Simulation summary

Compound  Space group  Case  Functional  Remark  Result
CsCaSbBr6(11-20) surface  P312, no. 149  14.7 Å film  HSE06  -  mean distance to the closest neighbouring atom 2.859 angstrom; separation of the film's two opposite outermost atomic planes 14.42 angstrom; smallest interatomic separation 2.491 angstrom
Mn2Fe  C2/m  (110) surface, 11.7 Å film  PBEsol  doubtful  mean distance to the closest neighbouring atom 2.363 angstrom; separation of the film's two opposite outermost atomic planes 11.13 angstrom; smallest interatomic separation 2.314 angstrom
B2 CoAl  Pm-3m, no. 221  +4.5% shear strain between [001] and [110]  r2SCAN  -  mean distance to the closest neighbouring atom 2.393 angstrom; shortest Al–neighbor distance in the first coordination shell 2.393 angstrom; longest Al bond length in the first coordination shell 2.497 angstrom
CdIn2GeP4  I-42m, no. 121  on the lattice of CdIn2GeAs4  r2SCAN  -  mean distance to the closest neighbouring atom 2.509 angstrom; average distance from the P site to its 4 nearest neighbors 2.599 angstrom
TeOBr4  I4/m  on the lattice of WOBr4  r²SCAN+rVV10  -  mean distance to the closest neighbouring atom 2.333 angstrom; average distance from the Te site to its 2 nearest neighbors 1.919 angstrom
YAl  Pm-3m  (110) surface, 5.0 Å film  r2SCAN  -  mean distance to the closest neighbouring atom 3.110 angstrom; separation of the film's two opposite outermost atomic planes 3.122 angstrom; smallest interatomic separation 3.110 angstrom
MnIr2Co(1 0 0) surface  I-4m2, no. 119  3.6 Å film  PBEsol  -  mean distance to the closest neighbouring atom 2.487 angstrom; separation of the film's two opposite outermost atomic planes 2.534 angstrom; smallest interatomic separation 2.465 angstrom
Ti2ZnO(1 1 0) surface  Cmcm, no. 63  8.7 Å film  r2SCAN  -  mean distance to the closest neighbouring atom 2.135 angstrom; separation of the film's two opposite outermost atomic planes 7.596 angstrom; smallest interatomic separation 1.984 angstrom